Within PBEsol, Ca₂SnSe₄ (Cmmm) is found to have a volume of the conventional unit cell of 392.2 Å³ and a number of atoms in the cell of 14.
Within PET-MAD-S 1.6 (machine-learned potential), Ga₇P₂As₄Sb (R3m) is found to have a volume of the conventional unit cell (hexagonal axes, 42 atoms) of 959.9 Å³.
tetragonal perovskite BaTiO₃ was studied in PBEsol+U, where its volume of the conventional unit cell (5 atoms) equals 63.83 Å³.
Within r²SCAN+rVV10, N₂O₅ (C2/c) is found to have a volume of the conventional unit cell (Z = 4) of 337.4 Å³.
CuMg(SO4)2 (P21/c) was studied in r²SCAN+U, where its volume of the conventional unit cell (Z = 2) equals 276.5 Å³ and its volume per atom equals 11.52 Å³.
Within PBE, ScIn₃N₄ (P-43m) is found to have a volume of the conventional unit cell of 125.7 Å³ and a number of atoms in the cell of 8.
Dy₂Hg₂Sn (P4/mbm) was studied in PBEsol, where its volume of the conventional unit cell equals 246.1 Å³ and its number of atoms in the cell equals 10.
Within r2SCAN, CdZn₅Se₆ (R3) is found to have a volume of the conventional unit cell (hexagonal axes, Z = 3) of 852.8 Å³ and a volume per atom of 23.69 Å³.
Within MACE-MPA-0+D3(BJ) (machine-learned potential), MoSSe (R3m) is found to have a volume of the conventional unit cell (hexagonal axes) of 340.6 Å³ and a number of formula units Z of 6.
Within r2SCAN, BaAg₂SiO₄ (I-42m) is found to have a volume of the conventional unit cell (16 atoms) of 235.0 Å³.
Zn₂SSe (P3m1) was studied in PET-MAD-S 1.6 (machine-learned potential), where its volume of the conventional unit cell (4 atoms) equals 84.67 Å³.
In4SbAs3 (P3m1) was studied in SevenNet-l3i5 (machine-learned potential), where its volume of the conventional unit cell equals 250.0 Å³, its number of formula units Z equals 1 and its volume per atom equals 31.25 Å³.
NaCl-type BaS was studied in r2SCAN, where its volume of the conventional unit cell equals 264.9 Å³ and its number of formula units Z equals 4.
Within PET-OMat-S (machine-learned potential), Pd₂CuAl (Cmmm) is found to have a volume of the conventional unit cell (Z = 2) of 111.8 Å³.
Cu2Sb-type MnAlGe was studied in PBEsol, where its volume of the conventional unit cell (Z = 2) equals 86.28 Å³.
hexagonal WSi₂ was studied in PBEsol, where its volume of the conventional unit cell equals 119.9 Å³ and its number of formula units Z equals 3.